Computed values

At the r2SCAN shifted to the HSE06 gap level, LiTaO2F2 [P21/c] shows a refractive index at 589 nm (at 3° from a) of 1.79, a refractive index at 589 nm (along b) of 1.83 and a refractive index at 589 nm (nearly perpendicular to the ab plane) of 1.95. According to r2SCAN + SOC, Sc2Te3 [C2/m, no. 12] (remark: The undoped crystal's own electrons and holes change the coefficient by 10 μV/K or more up to 10¹⁹ per cm³ at 300 K, up to 10²⁰ at 600 K and up to 10²⁰ at 900 K, and the second set's often at heavier doping and lower temperature too. Those values, of which some even have their sign reversed, hang on the overlap, and on giving electrons and holes the same relaxation time. r2SCAN can close a real gap. HSE06 gives these bands a gap of 0.22 eV) has a undoped conductivity over relaxation time (300 K) of 3.1 ×10¹⁸ per Ω m s, a undoped conductivity over relaxation time (600 K) of 6.2 ×10¹⁸ per Ω m s and a undoped conductivity over relaxation time (900 K) of 10 ×10¹⁸ per Ω m s.